DFT results

Pt2 Sr3 Zn9 in No. 71 was studied in r2SCAN, where its energy above the convex hull equals 70 meV atom⁻¹, its E<sub>coh</sub> equals 2.54 eV/atom, its density of states at the Fermi energy equals 0.39 per eV per atom, its bare linear specific-heat coefficient γ<sub>b</sub> equals 13.0 mJ/(mol K²), its crystal density equals 7.51 g/cc and its energy of formation including the spin-orbit interaction equals -0.394 eV/atom.
Within r2SCAN, Ir3 Mg2 Zn1 in No. 194 is found to have an energy above the convex hull of 94 meV atom⁻¹, an E<sub>coh</sub> of 4.65 eV/atom, a density of states at the Fermi energy of 0.64 per eV per atom, a bare linear specific-heat coefficient γ<sub>b</sub> of 9.06 mJ/(mol K²), a crystal density of 11.96 g/cc and an energy of formation including the spin-orbit interaction of -0.292 eV/atom.
Fe1 Na2 O6 Ru1 in No. 14 was studied in r2SCAN+U, where its energy above the convex hull equals 101 meV atom⁻¹, its density of states at the Fermi energy equals 0.27 per eV per atom, its bare linear specific-heat coefficient γ<sub>b</sub> equals 6.3 mJ/(mol K²) and its crystal density equals 4.63 g/cc.
antiperovskite La3AlN in Pm-3m was studied in r2SCAN+rVV10, where its energy above the convex hull equals 0.0 meV atom⁻¹, its E<sub>coh</sub> equals 5.15 eV/atom, its density of states at the Fermi energy equals 0.46 per eV per atom, its bare linear specific-heat coefficient γ<sub>b</sub> equals 5.40 mJ/(mol K²) and its crystal density equals 5.79 g/cc.
C3 N1 S3 Sc8 in No. 166 was studied in r2SCAN, where its energy above the convex hull equals 16 meV atom⁻¹, its E<sub>coh</sub> equals 6.11 eV/atom, its density of states at the Fermi energy equals 0.22 per eV per atom, its bare linear specific-heat coefficient γ<sub>b</sub> equals 8.0 mJ/(mol K²) and its crystal density equals 3.59 g/cc.
Within r2SCAN, Al1 La1 Ni2 in No. 166 is found to have an energy above the convex hull of 0.0 meV atom⁻¹, an E<sub>coh</sub> of 4.71 eV/atom, a density of states at the Fermi energy of 0.65 per eV per atom, a bare linear specific-heat coefficient γ<sub>b</sub> of 6.16 mJ/(mol K²) and a crystal density of 6.38 g/cc.
As4 Ba1 Pd6 in No. 187 was studied in r2SCAN, where its energy above the convex hull equals 104 meV atom⁻¹, its E<sub>coh</sub> equals 3.98 eV/atom, its density of states at the Fermi energy equals 0.57 per eV per atom, its bare linear specific-heat coefficient γ<sub>b</sub> equals 14.9 mJ/(mol K²) and its crystal density equals 9.17 g/cc.
Within r2SCAN, Ni2 Ru1 Sc4 in No. 166 is found to have an energy above the convex hull of 46 meV atom⁻¹, an E<sub>coh</sub> of 4.97 eV/atom, a density of states at the Fermi energy of 0.53 per eV per atom, a bare linear specific-heat coefficient γ<sub>b</sub> of 8.75 mJ/(mol K²) and a crystal density of 5.33 g/cc.
Within r2SCAN, La2ZnAl in Fm-3m is found to have an energy above the convex hull of 43 meV atom⁻¹, an E<sub>coh</sub> of 3.59 eV/atom, a density of states at the Fermi energy of 0.97 per eV per atom, a bare linear specific-heat coefficient γ<sub>b</sub> of 9.12 mJ/(mol K²) and a crystal density of 5.62 g/cc.
Within r2SCAN, Y2Cu2Zn15 in R-3m is found to have an energy above the convex hull of 29 meV atom⁻¹, an E<sub>coh</sub> of 2.27 eV/atom, a density of states at the Fermi energy of 0.35 per eV per atom, a bare linear specific-heat coefficient γ<sub>b</sub> of 15.6 mJ/(mol K²) and a crystal density of 7.40 g/cc.
Within r2SCAN, Ca3 Si3 Zn2 in No. 63 is found to have an energy above the convex hull of 69 meV atom⁻¹, an E<sub>coh</sub> of 3.38 eV/atom, a density of states at the Fermi energy of 0.32 per eV per atom, a bare linear specific-heat coefficient γ<sub>b</sub> of 6.08 mJ/(mol K²) and a crystal density of 3.19 g/cc.
Ni14 Ti1 Zn1 in No. 123 was studied in r2SCAN, where its energy above the convex hull equals 38 meV atom⁻¹, its E<sub>coh</sub> equals 4.57 eV/atom, its density of states at the Fermi energy equals 1.07 per eV per atom, its bare linear specific-heat coefficient γ<sub>b</sub> equals 40.3 mJ/(mol K²) and its crystal density equals 8.91 g/cc.
Within r2SCAN, As2 Cu2 O4 Te2 Y1 in No. 12 is found to have an energy above the convex hull of 85 meV atom⁻¹, an E<sub>coh</sub> of 4.43 eV/atom, a density of states at the Fermi energy of 0.18 per eV per atom, a bare linear specific-heat coefficient γ<sub>b</sub> of 4.8 mJ/(mol K²), a crystal density of 5.77 g/cc and an energy of formation including the spin-orbit interaction of -1.377 eV/atom.
Within r2SCAN, Cr2 Ga1 Ni9 in No. 123 is found to have an energy above the convex hull of 15 meV atom⁻¹, an E<sub>coh</sub> of 4.39 eV/atom, a density of states at the Fermi energy of 1.01 per eV per atom, a bare linear specific-heat coefficient γ<sub>b</sub> of 28.4 mJ/(mol K²) and a crystal density of 8.84 g/cc.
Within r2SCAN, Al1 Pd12 Sb3 in No. 123 is found to have an energy above the convex hull of 48 meV atom⁻¹, an E<sub>coh</sub> of 4.21 eV/atom, a density of states at the Fermi energy of 0.47 per eV per atom, a bare linear specific-heat coefficient γ<sub>b</sub> of 17.6 mJ/(mol K²), a crystal density of 10.96 g/cc and an energy of formation including the spin-orbit interaction of -0.428 eV/atom.
Ti2PdAuAl2 in P-6m2 was studied in r2SCAN, where its energy above the convex hull equals 33 meV atom⁻¹, its E<sub>coh</sub> equals 4.63 eV/atom, its density of states at the Fermi energy equals 0.44 per eV per atom, its bare linear specific-heat coefficient γ<sub>b</sub> equals 6.18 mJ/(mol K²), its crystal density equals 7.87 g/cc and its energy of formation including the spin-orbit interaction equals -0.638 eV/atom.